Computed values

Formula & Space group & Case & Method & Remark & Result \\
\hline
Al$_2$Au$_2$Ba & C2/m & at 0.5 GPa & DFT (PBEsol) & - & near-Fermi-level density of states (DOS, window half-width ≈ 0.2 eV) 0.648 states/eV per atom; relative enthalpy ΔH vs. the P4/nmm polymorph 69.24 meV atom⁻¹ \\
Co$_2$GeSi & P2$_1$ & - & DFT (r2SCAN) & - & σ$_{abs}$/V for a small spherical nanoparticle in water at λ = 400–700 nm 12 μm²/μm³; σ$_{abs}$/V for a small spherical nanoparticle in water at λ = 700–1350 nm 4.3 μm²/μm³ \\
La$_3$Ir$_{0.75}$Ta$_{0.25}$O$_7$ & Cmcm & statistically disordered mixed crystal & DFT (r2SCAN) & - & avg. NN spacing (Ir–O) 1.99 Å; avg. NN spacing (Ta–O) 2.00 Å \\
Y2HfZrAs4 & P2/m & - & DFT (r2SCAN) & - & shear modulus 65.7 GPa; elastic modulus (E) 163 GPa; Poisson's coefficient ν 0.24; mass per unit volume 7.04 g/cm³; bulk modulus (K) 104 GPa; universal elastic anisotropy index 0.94 \\
CaGa2As2 & P63/mmc & - & HSE06 + spin-orbit coupling & - & intrinsic a-axis conductivity per unit relaxation time (σ$_a$/τ) at T = 300 K 9.9e-05 ×10¹⁸ per Ω m s; intrinsic a-axis conductivity per unit relaxation time (σ$_a$/τ) at T = 600 K 0.026 ×10¹⁸ per Ω m s; intrinsic a-axis conductivity per unit relaxation time (σ$_a$/τ) at T = 900 K 0.23 ×10¹⁸ per Ω m s; relaxation-time-normalized electrical conductivity of the undoped crystal parallel to the c axis at 600 K 0.074 ×10¹⁸ per Ω m s; relaxation-time-normalized electrical conductivity of the undoped crystal parallel to the c axis at 900 K 0.58 ×10¹⁸ per Ω m s \\
Pa$_3$IBr$_7$ & P3m1 & - & r²SCAN+rVV10 & - & Pa atomic magnetic moment μ(Pa) 1.16 μ_B \\
Nb$_2$CuSrO$_6$F & I$\bar{4}$m2 & conduction-band electrons & r²SCAN + spin-orbit coupling & The undoped crystal's own electrons and holes change the coefficient by 10 μV/K or more up to 10¹⁹ per cm³ at 300 K, up to 10²⁰ at 600 K and up to 10²⁰ at 900 K, and the second set's often at heavier doping and lower temperature too. Those values hang on the gap, and on giving electrons and holes the same relaxation time. r2SCAN usually makes a gap too narrow. HSE06 gives these bands a gap of 1.28 eV & Seebeck coefficient at 600 K and a carrier concentration of 1e+18 cm⁻³ -200 μV/K; Seebeck coefficient at 600 K and a carrier concentration of 1e+19 cm⁻³ -199 μV/K; Seebeck coefficient at 600 K and a carrier concentration of 1e+20 cm⁻³ -177 μV/K; Seebeck coefficient at 600 K and a carrier concentration of 1e+21 cm⁻³ -48 μV/K \\
ZnLaMg & P$\bar{6}$2m & - & DFT (r2SCAN) & - & a-axis length 7.461 Å; unit cell dimension c 4.715 Å; mass per unit volume 5.010 g/cm³; mean NN distance 2.991 Å; smallest interatomic separation 2.915 Å \\
In$_5$Bi$_3$S$_{12}$ & C2/m & antisite In on the Bi sublattice, site 4i at 0.45 0 0.29 & r²SCAN with HSE06 band edges & further charges may be stable & ε(0/−2) − E$_v$ 1.72 eV; E$_c$ − ε(0/−2) 0.38 eV \\
NaLaSrSSe2 & No. 63 & - & PET-OMAD-S (machine-learned potential) & - & lowest q = 0 optical phonon frequency ν$_{opt}$ (minus sign if imaginary) 36.78 cm^-1 \\
PdSbF$_6$ & Fm$\bar{3}$m & - & DFT (r2SCAN) & - & plasma energy ħω_p 1.18 eV; root mean square (RMS) electron velocity on the Fermi surface 3.05 ×10⁵ m/s; bulk resistivity × electron mean free path 127 ×10⁻¹⁶ Ω m²; degree of transport spin polarisation -49 % \\
AuCrTi$_2$ & P4/mmm & - & DFT (r2SCAN) & - & Ti 3d PDOS per atom integrated over occupied states 2.9; DOS-weighted average of E − E$_F$ over occupied Ti 3d states -1.73 eV; Cr 3d PDOS per atom integrated over occupied states 5.3; DOS-weighted average of E − E$_F$ over occupied Cr 3d states -1.54 eV; Au 5d PDOS per atom integrated over occupied states 9.5; DOS-weighted average of E − E$_F$ over occupied Au 5d states -5.55 eV \\